Computed values

CdReLaH6 in F-43m / HSE06 / computed minimum direct band gap 3.01 eV / computed band gap with SOC 2.42 eV / computed direct gap E_g,dir with spin-orbit coupling included 2.78 eV
InAgPtMg in F-43m / HSE06 / second-order elastic constant C44 64.11 GPa / ν (Hill average) 0.362
BaAlBO3F2 in P-62c, magnesium dopant on an aluminum site, in the growth regime where the defect forms most readily / r2SCAN with HSE06 band edges / formation energy ΔE_f with the Fermi level at the center of the bandgap -0.25 eV
ordered GaTe0.25S0.75 in Pm / rev-vdW-DF2 / atomic volume 24.3 A^3/atom